## tetragonal LiClF (I4/mmm)
HSE06 results
volume of the conventional unit cell: 184.3 Å³
number of atoms in the cell: 12